DFT results

Calculations on the lutetium gallium oxide LuGaO3 (P63/mmc) with r2SCAN meta-GGA yield a mh (∥ ab) of 1.6 m0 and a c-axis hole mass mh,c of 1.1 m0.